{"compound": "TlCdCrF5", "space_group": "Pmmm", "method": "r²SCAN+U", "volume of the unit cell [Å³]": 151.4, "number of formula units Z": 1}
{"compound": "HfPtGe2", "space_group": "Pmn21", "method": "PBEsol", "volume of the unit cell (8 atoms) [Å³]": 140.3}
{"compound": "La3Ag4Sn4", "space_group": "Immm", "method": "r2SCAN", "volume of the unit cell [Å³]": 558.8, "number of atoms in the cell": 22}
{"compound": "ScPdAgZn", "space_group": "F-43m", "method": "HSE03+SOC", "volume of the unit cell [Å³]": 270.6, "number of atoms in the cell": 16}
{"compound": "3R-MoSe2", "space_group": "R3m", "method": "PBE+D3(BJ)", "volume of the unit cell (hexagonal axes) [Å³]": 176.7, "number of atoms in the cell": 9}
{"compound": "UCu2Ge2", "space_group": "P4/nmm", "method": "PET-OMat-S (machine-learned potential)", "volume of the unit cell (Z = 2) [Å³]": 170.1}
{"compound": "eitelite Na2Mg(CO3)2", "method": "r²SCANh", "volume of the unit cell (hexagonal axes, 33 atoms) [Å³]": 339.6}
{"compound": "Hf2BSe", "space_group": "P63/mmc", "method": "LDA", "volume of the unit cell [Å³]": 128.3, "number of atoms in the cell": 8}
{"compound": "Sr2AlGaP4O16", "space_group": "C2/m", "method": "r2SCAN", "volume of the unit cell (48 atoms) [Å³]": 600.4}
{"compound": "Li2PmYS4", "space_group": "P2/m", "method": "r2SCAN", "volume of the unit cell (Z = 1) [Å³]": 169.0, "volume per atom [Å³]": 21.12}
{"compound": "CoNiIn6", "space_group": "Pmn21", "method": "r2SCAN", "volume of the unit cell (16 atoms) [Å³]": 333.0, "volume per atom [Å³]": 20.81}
{"compound": "Ta5In3", "space_group": "Im-3m", "method": "PBEsol", "volume of the unit cell [Å³]": 295.6, "number of atoms in the cell": 16, "volume per atom [Å³]": 18.48}
{"compound": "Cs2YAgF6", "space_group": "Fm-3m", "method": "PBE", "volume of the unit cell (Z = 4) [Å³]": 827.7, "volume per atom [Å³]": 20.69}
{"compound": "Hf2ZrTl6Ga3", "space_group": "Fmmm", "method": "r2SCAN", "volume of the unit cell (48 atoms) [Å³]": 1043}
{"compound": "TlGeVCl6", "space_group": "P312", "method": "r²SCAN+U+rVV10", "volume of the unit cell (9 atoms) [Å³]": 254.1, "volume per atom [Å³]": 28.23}
{"compound": "tetragonal ZrO2", "method": "WC", "volume of the unit cell [Å³]": 66.95, "number of formula units Z": 2, "volume per atom [Å³]": 11.16}
{"compound": "V3AuC2", "space_group": "P2/m", "method": "r2SCAN", "volume of the unit cell [Å³]": 272.4, "number of formula units Z": 4, "volume per atom [Å³]": 11.35}
{"compound": "TiCoIr", "space_group": "Imma", "method": "PBEsol", "volume of the unit cell (Z = 4) [Å³]": 163.0}
{"compound": "scheelite-type CaMoO4", "space_group": "I41/a", "method": "PBE0", "volume of the unit cell [Å³]": 314.2, "number of formula units Z": 4}
{"compound": "NaReO4", "space_group": "I41/a", "method": "r2SCAN", "volume of the unit cell [Å³]": 330.7, "number of formula units Z": 4, "volume per atom [Å³]": 13.78}
{"compound": "Cs2Sn2BrCl5", "space_group": "I4/mmm", "method": "PBEsol", "volume of the unit cell (20 atoms) [Å³]": 684.9, "volume per atom [Å³]": 34.25}
{"compound": "LaCu2InO5", "space_group": "Pc", "method": "r2SCAN", "volume of the unit cell (Z = 4) [Å³]": 483.5}
{"compound": "Bi2O2Te", "space_group": "I4/mmm", "method": "r2SCAN", "volume of the unit cell [Å³]": 203.9, "number of formula units Z": 2}
{"compound": "TeSe", "space_group": "C2", "method": "LDA", "volume of the unit cell [Å³]": 330.0, "number of formula units Z": 6}